Calculated properties

## tetragonal InO (space group #139)
fully quasi-harmonic phonons in HSE06 (with r2SCAN's k-mesh correction) results
mean linear thermal expansion at 300 K in the full quasi-harmonic approximation by HSE06: 7.1 10⁻⁶/K

## wurtzite AlN
fully quasi-harmonic phonons in HSE06 (with r2SCAN's k-mesh correction) results
mean linear thermal expansion at 300 K in the full quasi-harmonic approximation by HSE06: 2.9 10⁻⁶/K
lab value: linear thermal expansion coefficient = 5.7 10⁻⁶/K (approximate design value)